With r2SCAN+rVV10, we obtain for the Ca(111)/C-ended W₂C(110) (ζ-Fe2N structure) interface a work of separation (WoS) of 2.72 J/m², a work of adhesion (limited to the metal's work of cohesion) of 1.12 J/m², an angle of contact of 0 degrees and an interfacial distance of 1.70 Å.
With r2SCAN+rVV10, we obtain for FeI₁₂Tb₇ [R-3, #148] a net magnetisation without the 4f contribution of 1 μB per formula unit and a magnetization excluding 4f moments of 0.016 T.
With r2SCAN+U, we obtain for Mn2SnF6 [P-31m] a modulus of the Mn atomic spin moment with SO coupling of 4.27 Bohr magnetons.
Calculations on Ho₂S₄Sr [Pnma, #62] with DFT (r2SCAN) yield a one-dimensional r.m.s. amplitude of vibration of strontium atoms at 298 K of 0.099 Å, a one-dimensional r.m.s. amplitude of vibration of holmium atoms at 298 K of 0.084 Å and a one-dimensional r.m.s. amplitude of vibration of sulfur atoms at 298 K of 0.090 Å.